| formula | space group | method | result |
|---|---|---|---|
| InAlP2(001) covered by Zr3Cu4Si2 | - | r²SCAN | interfacial energy 0.26 J m⁻² |
| SrMg5As4 | P-3m1 | r²SCAN | bulk modulus B0 56 GPa |